Calculated properties

PtGaGe (F-43m) | r2SCAN | conventional cell volume: 212.5 Å³ | number of atoms in the cell: 12
Cs2MnF6 (Fm-3m) | PBEsol | conventional cell volume (Z = 4): 697.2 Å³